1. orthorhombic Na₂PbNpF₈ in Pmmm: r2SCAN shifted to the HSE06 gap refractive index along the a axis at 589 nm 1.60, refractive index nb at 589 nm 1.58, refractive index n in the crystallographic c direction at λ = 589 nm 1.62
2. InAlAs (62.5% In)/InGaP (81.25% In) heterostructure on a (001) InP substrate: HSE06+SOC conduction-band offset (In₀.₈₁₂₅Ga₀.₁₈₇₅P minus In₀.₆₂₅Al₀.₃₇₅As) 0.009 eV, valence-band offset (In₀.₆₂₅Al₀.₃₇₅As minus In₀.₈₁₂₅Ga₀.₁₈₇₅P) 0.210 eV, calculated band gap of In₀.₆₂₅Al₀.₃₇₅As 1.149 eV, calculated band gap of In₀.₈₁₂₅Ga₀.₁₈₇₅P 1.368 eV
3. orthorhombic BaCu₂ZrSe₄ in I222: r2SCAN+rVV10 formation energy relative to the convex hull 136 meV per atom, cohesive energy Ec 4.57 eV per atom, density 5.27 g cm⁻³
4. monoclinic In₃Ga₃S₂Te₄ in Cm: r2SCAN+D3(BJ) orientationally averaged effective hole mass (harmonic average) 0.664 m₀
5. B2AsP in I-42d, carriers: electrons: a model fitted to full electron-phonon transport (PBEsol, on bands fitted to HSE06's) optimized power factor S²σ for electron doping (directional mean, model calibrated on full matrix elements) 120 μW/(cm K²)
6. LaAg2InO4 in P-3m1: r2SCAN meta-GGA electron effective mass 0.39 m₀
7. rhombohedral BiGaO₃ in R3c: DFT (PBEsol) minimum optical phonon frequency ω_min at the Γ point (imaginary modes negative) 86.61 cm-1, directionally averaged lattice thermal conductivity κL at 300 K 4.474 W/(m K), lattice thermal conductivity perpendicular to the c axis at 300 K 4.283 W/(m K), κl,avg (300 K, no isotope scattering) 4.477 W/(m K)
8. orthorhombic PaRuV₂O₈ in Cmmm: r2SCAN+U electron effective mass along [010] 5.2 m₀, electron effective mass along a 6.3 m₀, electron m* (∥ c) 46 m₀
9. triclinic TiWSn₂ in P1̄: r2SCAN meta-GGA density 9.56 g cm⁻³, electronic density of states at the Fermi level N(EF) 0.57 per eV per atom
10. tetragonal Pd₁₂SiBi₃ in P4/mmm: r2SCAN meta-GGA imaginary part of the dielectric constant due to interband transitions at 3 eV 12, imaginary part of the dielectric constant due to interband transitions at 5 eV 7.4
11. triclinic Ga₂Sn₂O₃ in P1: r2SCAN+rVV10 mean atomic volume 15.2 Å³ per atom
12. hexagonal K₂ScInO₄ in P6̄m2, (2,2) superlattice: SevenNet-0 (machine-learned potential) isotropic shear modulus μ (Hill approximation) 47.10 GPa, Hill-averaged Young's modulus 120.6 GPa, Poisson's ratio (Hill) 0.280, longitudinal wave velocity of the polycrystalline aggregate 5.989 km/s, aggregate shear-wave velocity VS 3.309 km/s, θD^el 449.4 K
13. tetragonal Nb₂VSi₂ in P4/mbm: r2SCAN meta-GGA reflectance at 450 nm 49 %, reflectance at 550 nm 51 %, reflectance at 633 nm 55 %, reflectance at 650 nm 55 %
14. Cmcm Ta₃N₅(001) on top of F4̄3m InAs(110): r2SCAN+rVV10 work of separation 0.719 J m⁻², shortest distance across the interface 2.26 Å, interface dipole -0.226 eV
15. orthorhombic LaAgSi₂ in Cmcm: r2SCAN meta-GGA imaginary part of the dielectric constant due to interband transitions at 0.5 eV 46, imaginary part of the dielectric constant due to interband transitions at 0.75 eV 40, imaginary part of the dielectric constant due to interband transitions at 1 eV 31, imaginary part of the dielectric constant due to interband transitions at 1.25 eV 21, imaginary part of the dielectric constant due to interband transitions at 1.5 eV 22, imaginary part of the dielectric constant due to interband transitions at 2 eV 17
16. triclinic C₁₀H₁₆Cl₄N₆Pd in P1̄: r2SCAN+rVV10 formation energy relative to the convex hull 160 meV per atom, cohesive energy Ec 4.43 eV per atom, density 1.98 g cm⁻³
17. monoclinic LaSc₃S₆ in P2₁/m: r2SCAN meta-GGA C11 127 GPa, C12 42.2 GPa, C13 59.9 GPa, C22 146 GPa, C23 60.2 GPa, C33 144 GPa
18. trigonal CsKBiF₆ in P3̄1c: r2SCAN shifted to the HSE06 gap n(E ⊥ c) at 589 nm 1.49, refractive index n in the crystallographic c direction at λ = 589 nm 1.48
19. orthorhombic Sc₂Te₃ in Fddd, conduction-band electrons: r2SCAN+SOC (remark: The undoped crystal's own electrons and holes change the coefficient by 10 μV/K or more up to 10²⁰ per cm³ at 300 K, up to 10²⁰ at 600 K and up to 10²⁰ at 900 K, and the second set's often at heavier doping and lower temperature too. Those values hang on the overlap, and on giving electrons and holes the same relaxation time. r2SCAN can close a real gap. HSE06 gives these bands a gap of 0.26 eV) Seebeck coefficient at 900 K and a carrier concentration of 1e+18 cm⁻³ -14 μV/K, Seebeck coefficient at 900 K and a carrier concentration of 1e+19 cm⁻³ -23 μV/K, Seebeck coefficient at 900 K and a carrier concentration of 1e+20 cm⁻³ -97 μV/K, Seebeck coefficient at 900 K and a carrier concentration of 1e+21 cm⁻³ -86 μV/K
20. orthorhombic Sc₃Zn₃Ga₂ in Cmcm: r2SCAN meta-GGA imaginary part of the dielectric constant due to interband transitions at 3 eV 10, imaginary part of the dielectric constant due to interband transitions at 5 eV 10
21. rhombohedral RhS₂Br₁₂ in R3̄m: r2SCAN+rVV10 mean atomic volume 34.5 Å³ per atom
22. AtI in Cmcm: r2SCAN+rVV10 ΔEf -0.06 eV per atom
23. monoclinic BaNb₃O₈ in C2/m: PET-OMat-S (machine-learned potential) (remark: without LO-TO splitting) highest Γ-point phonon frequency 856 cm-1
24. monoclinic Ba₂Sr₈Mg in C2/m: r2SCAN meta-GGA ΔEf 0.02 eV per atom